Calculated properties

formula  space group  method  remark  result
Au7P10I  P-31m  r2SCAN+SOC  The undoped crystal's own electrons and holes change the coefficient by 10 μV/K or more up to 10¹⁸ per cm³ at 600 K and up to 10¹⁹ at 900 K, and the second set's often at heavier doping and lower temperature too. Those values, of which some even have their sign reversed, hang on the gap, and on giving electrons and holes the same relaxation time. r2SCAN usually makes a gap too narrow. HSE06 gives these bands a gap of 0.83 eV  undoped Seebeck coefficient (300 K) -194 μV/K; undoped Seebeck coefficient (600 K) -159 μV/K; undoped Seebeck coefficient (900 K) -164 μV/K
Fr3AgF6  No. 12  r2SCAN meta-GGA  -  net magnetic moment 0.00 μB/atom